First-principles data

When chalcopyrite AgAlTe₂ (temperature: 600, bands: hse06, carriers: holes, doping: 19) is calculated with phonons at Γ and the response to a field (r2SCAN+rVV10), the static dielectric constant used in AMSET is 9.4 and the effective polar-mode energy Epo is 29 meV. When monoclinic hafnium sulfide Hf₅S₈ (001) in C2/m, monoclinic (top layer 2 S, then 3 Hf) is calculated with r2SCAN, the vacuum work function is 4.07 eV. When sphalerite-type CdTe (+3% [001]/[110] shear strain) is calculated with PET-OMat-S (machine-learned potential), the lowest optical phonon frequency at Γ (imaginary shown as negative) is 128.7 1/cm. We ran HSE06 on a defect pair of a N-for-O substitution and an Al-for-La substitution in hexagonal La₂O₃ in P3̄m1, trigonal (remark: Al_La–N_O(+5) may not be converged; the host may rearrange around N_O(+5); N_O(+5) may not be converged) and found that its association energy (Al_La[0] + N_O[5+] ⇌ (Al_La–N_O)[5+], positive if bound) is 1.79 eV. When monoclinic MgAs₂S₄ in C2/m, monoclinic is calculated with r2SCAN+rVV10, the avg. Bader vol. (Mg) is 5.6 Å^3, the avg. Bader vol. (As) is 18.2 Å^3 and the avg. Bader vol. (S) is 27.4 Å^3. We ran HSE06 on tetragonal ordered Ba₀.₅Sr₀.₅CdCr₂O₈ in P4̄m2, tetragonal and found that its crystal density is 4.243 g/cc, its ⟨dNN⟩ is 1.771 Å, its unit-cell edge length a is 7.407 Å, its length of lattice vector c is 6.519 Å, its mean separation ⟨d⟩ between strontium and its 8 closest neighbors is 2.556 Å and its mean separation ⟨d⟩ between barium and its 8 closest neighbors is 2.604 Å. When Mg16Al12Si in Cm is calculated with r2SCAN, the Fermi-level density of states is 0.37 per eV per atom. When orthorhombic RbNa₂PO₄ in Pna2₁, orthorhombic is calculated with r2SCAN, the formation energy from the elements is -2.37 eV/atom. When tetragonal V-Zn compound V₂Zn₃ in I4/mmm, tetragonal is calculated with r2SCAN (remark: metallic, and in good metals electrons carry most of the heat), the ratio of bulk modulus to shear modulus is 1.79, the vl is 5.26 km/s, the shear-wave speed cs is 2.98 km/s, the average speed of sound is 3.31 km/s, the Debye characteristic temperature is 411 K and the amorphous limit of the lattice thermal conductivity is 1.1 W/mK. We ran r2SCAN+U on orthorhombic bismuth cobalt oxide Bi₃CoO₇ in Ama2, orthorhombic and found that its electron effective mass mn* (density of states) is 2.7 m0, its conduction band effective density of states Nc at room temperature is 1.1e+20 cm^-3, its energy separation to the next conduction band is 0.12 eV, its effective mass (holes) is 2.3 m0, its m*_DOS,h is 5.2 m0 and its effective density of states for holes at room temperature is 3e+20 cm^-3. When LaScW2C3 in Cm is calculated with r2SCAN, the plasma frequency ωp is 2.64 eV, the Fermi velocity vF (rms) is 4.52 ×10⁵ m/s, the bulk resistivity × electron mean free path is 33.4 ×10⁻¹⁶ Ω m², the lowest Drude plasma frequency is 1.90 eV, the maximum plasma frequency is 3.01 eV and the ρλ product along the best axis is 26.4 ×10⁻¹⁶ Ω m². We ran r2SCAN on tetragonal V-Cr-Sn compound VCrSn in P4/nmm, tetragonal and found that its maximum local magnetic moment is 3.42 μ_B, its spontaneous magnetization is 0.00 T, its absolute value of the spin polarization at EF is 0.00 % and its ferromagnetic stabilization energy relative to the lowest competing magnetic order is -334.2 meV per magnetic atom.